Simulation summary

Ca2CoRh2 (Immm, no. 71) by r²SCAN → electrons per atom (filled shells, Co 3d) 7.6, band centre from the Fermi level (filled shells, Co 3d) -2.84 eV, electrons per atom (filled shells, Rh 4d) 8.7, band centre from the Fermi level (filled shells, Rh 4d) -2.32 eV